Computed values

orthorhombic Li₂MgN₂H₂ (space group #60) by r2SCAN shifted to the HSE06 gap → long-wavelength limit of the optical refractive index n_∞ 1.80, high-frequency relative permittivity 3.23, index of refraction at 589 nm 1.84, optical anisotropy Δn in the long-wavelength limit 0.063, birefringence at 589 nm 0.081, V_d 26
rhombohedral Sc₂CO (space group #166) by DFT-r2SCAN → theoretical smallest direct gap 0.769 eV